| formula | functional | remark | result |
|---|---|---|---|
| glassy Si0.89Al0.11O0.514N0.954 | r2SCAN+rVV10 | a learned potential made the glass | cv (harmonic, 100 K) 0.181 J/g·K; cv (harmonic, 150 K) 0.335 J/g·K; cv (harmonic, 200 K) 0.476 J/g·K; cv (harmonic, 250 K) 0.599 J/g·K; cv (harmonic, 300 K) 0.703 J/g·K; cv (harmonic, 400 K) 0.859 J/g·K |
| amorphous Si73B27 oxynitride with 73% N | r2SCAN+rVV10 | a learned potential made the glass | cv (harmonic, 100 K) 0.179 J/g·K; cv (harmonic, 150 K) 0.332 J/g·K; cv (harmonic, 200 K) 0.477 J/g·K; cv (harmonic, 250 K) 0.607 J/g·K; cv (harmonic, 300 K) 0.720 J/g·K; cv (harmonic, 400 K) 0.896 J/g·K |
| melt-quenched amorphous Fe76Co13Ta11 | r2SCAN | a learned potential made the glass; some cells are partly ordered | cv (harmonic, 100 K) 0.203 J/g·K; cv (harmonic, 150 K) 0.269 J/g·K; cv (harmonic, 200 K) 0.302 J/g·K; cv (harmonic, 250 K) 0.320 J/g·K; cv (harmonic, 300 K) 0.330 J/g·K; cv (harmonic, 400 K) 0.341 J/g·K |
| amorphous Si₀.₈₃La₀.₁₇OxNy (N/(N+O) = 0.47) | r2SCAN+rVV10 | a learned potential made the glass | cv (harmonic, 500 K) 0.722 J/g·K; cv (harmonic, 600 K) 0.768 J/g·K |
| glassy 92HfO2·8SiO2 | r2SCAN+rVV10 | a learned potential made the glass | cv (harmonic, 500 K) 0.333 J/g·K; cv (harmonic, 600 K) 0.345 J/g·K |
| glassy Hf0.78Si0.22O0.8N0.8 | r2SCAN+rVV10 | a learned potential made the glass | cv (harmonic, 500 K) 0.331 J/g·K; cv (harmonic, 600 K) 0.345 J/g·K |
| glassy Si0.69Zr0.18Al0.13O0.63N0.87 | r2SCAN+rVV10 | a learned potential made the glass | cv (harmonic, 500 K) 0.810 J/g·K; cv (harmonic, 600 K) 0.861 J/g·K |
| amorphous As12Te50Se38 | r2SCAN+rVV10 | a learned potential made the glass | cv (harmonic, 100 K) 0.193 J/g·K; cv (harmonic, 150 K) 0.216 J/g·K; cv (harmonic, 200 K) 0.227 J/g·K; cv (harmonic, 250 K) 0.232 J/g·K; cv (harmonic, 300 K) 0.235 J/g·K; cv (harmonic, 400 K) 0.238 J/g·K |